Task: estimate the r2SCAN shifted to the HSE06 gap result for KVO2(SO4)·H2O (P212121, No. 19).
Answer: long-wavelength refractive index 1.81, optical permittivity ε_opt 3.29, refractive index n (λ = 589 nm) 1.88, long-wavelength birefringence 0.055, 589 nm birefringence 0.078 and Abbe no. 15

Task: estimate the r2SCAN+rVV10 shifted to the HSE06 gap result for Sn2SiSe4 (P21/c, No. 14).
Answer: long-wavelength refractive index 2.97, optical permittivity ε_opt 8.80, refractive index n (λ = 589 nm) 3.49, long-wavelength birefringence 0.218, 589 nm birefringence 0.356 and energy at which direct absorption first reaches 1 per micrometre 2.14 eV

Task: estimate the r2SCAN shifted to the HSE06 gap result for Ga2GeO4F2 (Pnma).
Answer: long-wavelength refractive index 1.71, optical permittivity ε_opt 2.93, refractive index n (λ = 589 nm) 1.73, long-wavelength birefringence 0.027, 589 nm birefringence 0.027 and Abbe no. 58

Task: estimate the r2SCAN+rVV10 shifted to the HSE06 gap result for C28H46Mn (P-1, No. 2).
Answer: long-wavelength refractive index 1.63, optical permittivity ε_opt 2.64, refractive index n (λ = 589 nm) 1.64, long-wavelength birefringence 0.027, 589 nm birefringence 0.033 and Abbe no. 54

Task: estimate the r2SCAN+U shifted to the HSE06 gap result for Na2PbUCl8 (P2/m).
Answer: long-wavelength refractive index 1.74, optical permittivity ε_opt 3.02, refractive index n (λ = 589 nm) 1.77, long-wavelength birefringence 0.077 and 589 nm birefringence 0.085

Task: estimate the r2SCAN+rVV10 shifted to the HSE06 gap result for Na3Sr2UTe6 (C2/m, No. 12).
Answer: long-wavelength refractive index 2.64, optical permittivity ε_opt 6.99, refractive index n (λ = 589 nm) 2.68, long-wavelength birefringence 0.060, 589 nm birefringence 0.223 and energy at which direct absorption first reaches 1 per micrometre 1.46 eV

Q: What does r2SCAN shifted to the HSE06 gap give for LiMgInCl6 (P-31c, No. 163)?
A: The long-wavelength refractive index is 1.77, the optical permittivity ε_opt is 3.13, the refractive index n (λ = 589 nm) is 1.80, the long-wavelength birefringence is 0.018, the 589 nm birefringence is 0.020 and the Abbe no. is 39.

Task: estimate the r2SCAN+rVV10 shifted to the HSE06 gap result for Fr5H3Br2 (C2/m, No. 12).
Answer: long-wavelength refractive index 1.72, optical permittivity ε_opt 2.94, refractive index n (λ = 589 nm) 1.76, long-wavelength birefringence 0.011, 589 nm birefringence 0.014 and Abbe no. 21

Q: What does r2SCAN+rVV10 shifted to the HSE06 gap give for Li2UAt6 (P-31m)?
A: The long-wavelength refractive index is 2.22, the optical permittivity ε_opt is 4.91, the refractive index n (λ = 589 nm) is 2.38, the long-wavelength birefringence is 0.028, the 589 nm birefringence is 0.034 and the energy at which direct absorption first reaches 1 per micrometre is 2.25 eV.

Task: estimate the r2SCAN+rVV10 shifted to the HSE06 gap result for Rb4Au2ICl (P2/m, No. 10).
Answer: long-wavelength refractive index 1.88, optical permittivity ε_opt 3.55, refractive index n (λ = 589 nm) 1.99, long-wavelength birefringence 0.021, 589 nm birefringence 0.044 and Abbe no. 11

Q: What does r2SCAN shifted to the HSE06 gap give for LiRa4Sb3O12 (Im-3m, No. 229)?
A: The long-wavelength refractive index is 1.99, the optical permittivity ε_opt is 3.97, the refractive index n (λ = 589 nm) is 2.04, the Abbe no. is 28, the energy at which direct absorption first reaches 1 per micrometre is 3.51 eV and the computed absorption onset relative to the band gap is 0.26 eV.

Task: estimate the r2SCAN+rVV10 shifted to the HSE06 gap result for MgInGaTe4 (I-4, No. 82).
Answer: long-wavelength refractive index 2.80, optical permittivity ε_opt 7.84, refractive index n (λ = 589 nm) 3.28, long-wavelength birefringence 0.023, 589 nm birefringence 0.043 and energy at which direct absorption first reaches 1 per micrometre 2.18 eV